Computed values

With r2SCAN+D3(BJ), we obtain for C6H6IP (space group P21/m) a unit cell volume (28 atoms) of 374.4 Å³.

Calculations on Sr2(VO)3(SeO3)5 (space group Pnma) with PBE yield a unit cell volume (112 atoms) of 1712 Å³.